When AlSi$_3$C$_3$N (C222$_1$) is calculated with r2SCAN+D4, the magnetic moment per atom is 0.00 μB per atom.

We ran r2SCAN+rVV10 on Cs$_2$PtI$_2$Cl$_4$ (I4/mmm) and found that its ρ is 4.89 g/cm^3, its decomposition energy ΔE$_d$ (compound minus competing phases) is 8 meV/atom and its cohesive energy E$_c$ is 3.14 eV atom⁻¹.

We ran optB88-vdW on 1T-niobium(IV) telluride (P-3m1) and found that its lowest zone-center optical phonon frequency (negative if imaginary) is 103.8 1/cm.

When B2DyNi2 (I4/mmm) is calculated with r2SCAN meta-GGA, the V/N is 11.6 Å^3/atom.

When Cs$_3$Fe$_4$S$_6$ (P-1) is calculated with r2SCAN meta-GGA, the largest site-resolved magnetic moment is 3.22 μB, the magnetisation μ$_{0M}$ is 0.00 T and the E(lowest non-FM order) − E(FM) is -198 meV per magnetic atom.

We ran r2SCAN meta-GGA on Bi$_2$ZnSe$_4$ (Fd-3m) and found that its ΔE$_f$ is -0.47 eV atom⁻¹.

We ran DFT (PBEsol) on Zr$_2$ScB$_6$ (R-3m) and found that its ρ is 5.389 g/cm^3, its mean nearest-neighbour (NN) spacing is 2.046 angstrom, its lattice constant a is 5.451 angstrom, its c-axis lattice parameter is 10.50 angstrom, its average bond length from Zr to its 12 closest atoms is 2.523 angstrom and its average bond length from Sc to its 12 closest atoms is 2.521 angstrom.

We ran r2SCAN meta-GGA on KCd(CO$_3$)F (P-6m2) and found that its magnetic moment per atom is 0.00 μB per atom.